DFT results

Calculations on Be on B's site in Mg2(BO3)F (space group Pnma) with r²SCAN with HSE06 band edges yield a zero-phonon energy for electron capture at a centre of charge 0 of 4.68 eV, a dFC (electron capture, initial charge state 0) of 1.36 eV, an avg. phonon energy (e⁻ capture at q = 0) of 81 meV, a lower bound to the Huang-Rhys S factor for electron capture at a centre in charge state 0 of 16.7, a classical barrier height Eb for radiationless electron capture at defect charge 0 of 2.04 eV and a luminescence band maximum for radiative capture of an electron by the defect with charge 0 of 3.32 eV.
With r²SCAN+rVV10 with HSE06 band edges, we obtain for a vacant Te site in BiSb₇Te₁₂ (space group C2/m, monoclinic) (crystallographic position 8j, x/a = 0.03, y/b = 0.38, z/c = 0.35) (remark: further charges may be stable) a zero-phonon line for hole capture in charge state +1 of 0.29 eV, a lattice relaxation energy for hole capture by the +1 charge state of 0.16 eV, a mean phonon energy ħω for hole capture at q = +1 of 12 meV, a lower bound to the Huang-Rhys S factor for hole capture at a centre in charge state +1 of 14.0 and a classical activation energy for non-radiative capture of a hole by the defect with charge +1 of 0.03 eV.